DFT results

Task: estimate the r2SCAN result for half-Heusler FeSbTa (remark: without LO-TO splitting).
Answer: top optical phonon 276 cm-1

Task: estimate the r2SCAN result for LaMgRhSn$_2$ (P4/nmm, no. 129).
Answer: plasma frequency 4.04 eV, rms Fermi velocity 6.07 ×10⁵ m/s, resistivity times mean free path 19.0 ×10⁻¹⁶ Ω m², lowest plasma frequency 2.27 eV, highest plasma frequency 4.68 eV and resistivity times mean free path along best axis 14.5 ×10⁻¹⁶ Ω m²

Task: estimate the HSE06+D3(BJ) result for phenanthrene (C$_{14}$H$_{10}$) (under 2 GPa).
Answer: calculated band gap 3.43 eV

Task: estimate the PBEsol result for BaMgOPo (P6$_3$mc, no. 186) ((0001) in-plane biaxial strain of +3%, no out-of-plane cell relaxation).
Answer: lowest optical phonon at the zone centre (negative if imaginary) 33.79 cm⁻¹